GaAg2NaF6 (P21/c) | r²SCAN | static dielectric constant 8
NaAgO (I4/mmm) | r²SCAN | static dielectric constant 6
C4H7KO6 (Cc) | r2SCAN and r2SCAN+rVV10 | static dielectric constant 5
CaYCuTe2S (Cmcm) | r²SCAN | static dielectric constant 18
MoNaLiO4 (I-4) | r²SCAN | static dielectric constant 5
Mg2BaSi2O7 (C2/c) | r²SCAN | static dielectric constant 9
Si2Te3S (Cm) | r2SCAN and r2SCAN+rVV10 | static dielectric constant 8
(NH4)2In2B2P4O16(OH)2 (P-1) | r²SCAN | static dielectric constant 6
PbBaNa2O4 (I-42m) | r²SCAN | static dielectric constant 13
CaMnOSe (Cmc21) | r2SCAN and HSE06 | static dielectric constant 10
Zn2HgBeS4 (R3m), +1.5% [1-100] uniaxial strain | GGA-PBEsol (remark: doubtful) | static dielectric constant 11
RuMgF6 (R-3) | r2SCAN and HSE06 | static dielectric constant 5
Mn2SrSb2 (P-3m1) | r2SCAN+rVV10 and HSE06 | static dielectric constant 13
La2TeS2 (P-3m1) | r2SCAN and r2SCAN+rVV10 | static dielectric constant 15
AgFr2AsCl6 (Fm-3m), biaxial ε_∥ = -1.2%, (001) plane | r²SCAN | static dielectric constant 15
rock-salt strontium selenide (Fm-3m) | r²SCAN | static dielectric constant 10 [experiment: static permittivity 8.5]
sodium orthogermanate (P-1) | r²SCAN | static dielectric constant 6
PdSrCl6 (R-3) | N12 | static dielectric constant 8
Zn2HgMgTeSe3 (Cm) | GGA-PBEsol (remark: doubtful) | static dielectric constant 12
HfYF7 (P21) | r²SCAN | static dielectric constant 7
Bi2AgSbS6 (R3) | r2SCAN and r2SCAN+rVV10 | static dielectric constant 31
MnRbP (P4/nmm) | r2SCAN+rVV10 and HSE06 | static dielectric constant 9
CaSr3Ba2S6 (C2/m) | r2SCAN and r2SCAN+rVV10 | static dielectric constant 12
FeCuTeO6 (P42nm) | r2SCAN+U and HSE06 | static dielectric constant 17